Calculated properties

| Formula | Space group | Theory | g(EF) [per eV per atom] |
|---|---|---|---|
| EuS2Tl | R-3m, no. 166 | r²SCAN+rVV10 | 0.65 |